DFT results

Calculations on orthorhombic LaTiO3 [Pnma] (double counting: following, bands: r2scan, kelvin: 600, wavelength: 633) with r²SCAN+DMFT at 600 K with no U on the anions (remark: as a metal, which may be false) yield an E_g (paramagnetic, DMFT optics) of 0.0 eV and a DMFT reflectance at 633 nm of 12 %. Experiment gives LaTiO3 (orthorhombic perovskite, Pbnm, Pnma) a band gap of 0.2 eV.